DFT results

According to r2SCAN, CaTbScO4 [P212121] (remark: 4f moments left out) has a total magnetic moment of 0.00 μB/formula unit.

At the r2SCAN+rVV10 level, Mg₂SiS₄ [No. 121] shows a magnetic moment per formula unit of 0.00 μB.

According to HSE06, Na₃ErCl₆ [No. 14] (remark: other calculations of this phase find no net moment) has a net magnetic moment of 3.0 μB/formula unit.

At the r2SCAN level, Mg₂Hf₃N₅ [No. 166] shows a net magnetic moment of 0.00 μB per formula unit.

At the LAK level, ZrCrN₂ [No. 164] (remark: not the ground state) shows a magnetic moment of 2.46 μB per formula unit.

According to LAK, TiCoIrAl [No. 99] (remark: another spin order may be lower) has a total magnetic moment per formula unit of 1.06 μB.

According to r2SCAN+rVV10, Zr₅SiSb₂ [No. 140] has a magnetic moment per formula unit of 0.00 μB.

At the r2SCAN level, Li₂AlON [No. 160] shows a net magnetic moment per f.u. of 0.00 μB.

According to r2SCAN+rVV10, Sc₂SbTe₂ [No. 166] has a net magnetic moment of 0.00 μB per formula unit.

At the r2SCAN level, KSnAs [P63mc] shows a net moment of 0.00 μB/formula unit.

At the WC level, NaLi₂CrO₄ [No. 121] (remark: other calculations of this phase find no net moment) shows a magnetic moment of 1.00 μB per formula unit.

At the HSE06 level, alpha-Ga2O3 [R-3c] shows a net magnetic moment of 0.00 μB/formula unit.

According to HSEsol, Co₂PtNi₃ [No. 38] (remark: another spin order may be lower) has a magnetic moment of 6.83 μB per formula unit.

At the r2SCAN level, DyNi₂Ge₂ [No. 139] (remark: other calculations of this phase find no net moment) shows a magnetic moment of 4.87 μB per formula unit.

At the r2SCAN+U level, HgCo₁₅(CO₃)₁₆ [No. 148] shows a total spin moment of 3.00 μB per formula unit.

At the r2SCAN+U level, Li₆Co₂OF₁₁ [No. 1] shows a M_tot of 1.0 μB per formula unit.